[r²SCAN] rhombohedral KInO2 (space group R-3m, No. 166): electronic dielectric permittivity εel (r2SCAN meta-GGA) = 3.60
[r²SCAN] monoclinic SrCaLaBiO6 (space group Pc, No. 7): electronic dielectric permittivity εel (r2SCAN meta-GGA) = 4.16
[r²SCAN] cubic In7AlAs8 (space group F-43m, No. 216): electronic dielectric permittivity εel (r2SCAN meta-GGA) = 11.97
[r²SCAN] orthorhombic Al4SnO7 (space group Pmn2_1, No. 31): electronic dielectric permittivity εel (r2SCAN meta-GGA) = 3.04